First-principles data

Formula  Space group  Theory  Remark  Result
Ca3BiTaO7  I4mm  PBE  -  cell volume (Z = 2) 419.2 Å³
CsPaSe3  Pm-3m  r2SCAN+rVV10  -  cell volume 165.9 Å³; number of atoms in the cell 5
Ag2GeS3  Cc  HSE06  -  cell volume (24 atoms) 540.0 Å³; volume per atom 22.50 Å³
ordered Nb3Al0.5Ga0.5  Pm-3  LDA  -  cell volume 132.1 Å³; number of atoms in the cell 8
CdSnSb2  R3m  PET-OMAD-S (machine-learned potential)  -  cell volume (hexagonal axes) 411.2 Å³; number of formula units Z 3
Hf2TiC3  P-3m1  SevenNet-0 (machine-learned potential)  -  cell volume (6 atoms) 70.97 Å³
BaCa2  P-3m1  r2SCAN  -  cell volume 147.9 Å³; number of atoms in the cell 3
Ca4HfAs4  Cc  r2SCAN  -  cell volume (36 atoms) 959.4 Å³
CaAg3Si  I4mm  r2SCAN  -  cell volume 205.2 Å³; number of atoms in the cell 10
LuTiTaO6  Pna21  r2SCAN  -  cell volume 411.1 Å³; number of atoms in the cell 36
Cu2GaAlS4  I-4  r2SCAN  -  cell volume 295.2 Å³; number of atoms in the cell 16; volume per atom 18.45 Å³
CaAu4Zn2Sn  R-3m  r2SCAN  -  cell volume (hexagonal axes) 487.7 Å³; number of atoms in the cell 24
Ni2Si3  P63/mmc  PET-OMat-S (machine-learned potential)  -  cell volume (10 atoms) 131.0 Å³; volume per atom 13.10 Å³
SrMg2I6  C2/m  r2SCAN+D3(BJ)  -  cell volume (Z = 2) 691.3 Å³
CaCoCrO4  Pnma  PBE+U  -  cell volume (Z = 4) 283.9 Å³
Fe7Ni2  P-3m1  rVV10  -  cell volume (Z = 1) 105.8 Å³
Mn6FeCu  Pm-3  r2SCAN  doubtful  cell volume (Z = 1) 83.98 Å³; volume per atom 10.50 Å³
SrPt2Hg3  P6/mmm  mBEEF  -  cell volume (Z = 1) 134.7 Å³; volume per atom 22.44 Å³
Cd2Zn2STeSe2  Amm2  Stillinger-Weber (force field)  -  cell volume 413.5 Å³; number of formula units Z 2
CrVAs2  P-3m1  PBEsol  -  cell volume 61.64 Å³; number of atoms in the cell 4; volume per atom 15.41 Å³
CsMn4As3  P4/mmm  r2SCAN  -  cell volume 190.2 Å³; number of formula units Z 1
LiH3N3C3S3Cl  R3m  HSE06  -  cell volume (hexagonal axes) 720.6 Å³; number of atoms in the cell 42
wurtzite boron phosphide  -  MS2  -  cell volume (Z = 2) 46.37 Å³; volume per atom 11.59 Å³
MgZr3As  Pm-3m  r2SCAN  -  cell volume (5 atoms) 127.1 Å³